DFT results

At the DFT (r2SCAN) level, orthorhombic La3Ni3Cu (space group No. 63) shows a volume of the conventional unit cell (28 atoms) of 572.0 Å³ and a volume per atom of 20.43 Å³.

At the DFT (r2SCAN) level, HgMg4S5 (space group I-4m2) shows a volume of the unit cell (20 atoms) of 466.3 Å³ and a volume per atom of 23.32 Å³.

At the r2SCAN+rVV10 level, tetragonal CsTa25Te6Se4 (space group No. 81) shows a cell volume of 857.9 Å³ and a number of atoms in the cell of 36.

At the DFT (r2SCAN) level, trigonal YTh2Sb2Te (space group No. 156) shows a unit cell volume of 188.5 Å³ and a number of atoms in the cell of 6.